First-principles data

When NiGeTe [Pmn2₁] is calculated with r2SCAN, the real dielectric function ε1(633 nm) is 5.1 and the imaginary dielectric function ε2(633 nm) is 34.
We ran r2SCAN on ScCuAs2 [I4/mmm] and found that its real dielectric function ε1(633 nm) is 3.9 and its imaginary dielectric function ε2(633 nm) is 21.
We ran r²SCAN+rVV10 on Y5RhTe4 [I4/mmm] and found that its real dielectric function ε1(633 nm) is 5.4 and its imaginary dielectric function ε2(633 nm) is 4.8.
We ran r²SCAN+rVV10 on ZnY₄Se₂ [C2/m] and found that its real dielectric function ε1(633 nm) is -0.53 and its imaginary dielectric function ε2(633 nm) is 11.
We ran r2SCAN on FeCoRhGa [F-43m] and found that its real dielectric function ε1(633 nm) is 13 and its imaginary dielectric function ε2(633 nm) is 40.
When AlSc₃Ag₃Se₈ [R3̄m] is calculated with r2SCAN, the real dielectric function ε1(633 nm) is 9.4 and the imaginary dielectric function ε2(633 nm) is 1.2.
We ran r2SCAN on In₃La [Pm3̄m] and found that its real dielectric function ε1(633 nm) is -20 and its imaginary dielectric function ε2(633 nm) is 24.
When Ag₈Sc [I4/mmm] is calculated with r2SCAN, the real dielectric function ε1(633 nm) is -8.5 and the imaginary dielectric function ε2(633 nm) is 8.8.
We ran r²SCAN+rVV10 on La₈Sb₃Te₄Se [R3̄m] and found that its real dielectric function ε1(633 nm) is 6.4 and its imaginary dielectric function ε2(633 nm) is 4.2.
We ran r2SCAN on Ga₂PdCo [P4/mmm] and found that its real dielectric function ε1(633 nm) is 2.3 and its imaginary dielectric function ε2(633 nm) is 10.
We ran r2SCAN on AgZrSnS4 [Imma] and found that its real dielectric function ε1(633 nm) is 5.1 and its imaginary dielectric function ε2(633 nm) is 4.9.
We ran r2SCAN on Mo₂W₃V₂ [C2/m] and found that its real dielectric function ε1(633 nm) is -0.73 and its imaginary dielectric function ε2(633 nm) is 26.
We ran r2SCAN on FeCaBN [P4/nmm] and found that its real dielectric function ε1(633 nm) is 5.1 and its imaginary dielectric function ε2(633 nm) is 7.6.
When Ga₃HfSc [Cmcm] is calculated with r2SCAN, the real dielectric function ε1(633 nm) is 4.5 and the imaginary dielectric function ε2(633 nm) is 17.
When SnIn₈Mg₅ [I4̄] is calculated with r2SCAN, the real dielectric function ε1(633 nm) is -29 and the imaginary dielectric function ε2(633 nm) is 26.
When Sr2LaSe3 [P-3m1] is calculated with r²SCAN+rVV10, the real dielectric function ε1(633 nm) is 2.3 and the imaginary dielectric function ε2(633 nm) is 3.1.
We ran r2SCAN on Sr2Pd3Sn4Ge [P-4m2] and found that its real dielectric function ε1(633 nm) is -8.7 and its imaginary dielectric function ε2(633 nm) is 12.
We ran r2SCAN on Ni₁₂Yb₂P₇ [P6̄] and found that its real dielectric function ε1(633 nm) is -2.3 and its imaginary dielectric function ε2(633 nm) is 15.
When HgNi [Pm3̄m] is calculated with r2SCAN, the real dielectric function ε1(633 nm) is -1.7 and the imaginary dielectric function ε2(633 nm) is 9.4.
When Ni₂Zr₃ [P4/mbm] is calculated with r2SCAN, the real dielectric function ε1(633 nm) is -5.2 and the imaginary dielectric function ε2(633 nm) is 20.
When ZrBiSr₂O₆ [P2₁/c] is calculated with r2SCAN, the real dielectric function ε1(633 nm) is 5.5 and the imaginary dielectric function ε2(633 nm) is 0.12.
When ordered Hf₄.₅Ti₀.₅In [P4/mmm] is calculated with r2SCAN, the real dielectric function ε1(633 nm) is -6.0 and the imaginary dielectric function ε2(633 nm) is 21.
We ran r²SCAN+rVV10 on CuAgGe₂Te₄ [Fmm2] and found that its real dielectric function ε1(633 nm) is 7.0 and its imaginary dielectric function ε2(633 nm) is 6.2.
We ran r2SCAN on L12 Pt₃Tm and found that its real dielectric function ε1(633 nm) is 16 and its imaginary dielectric function ε2(633 nm) is 16.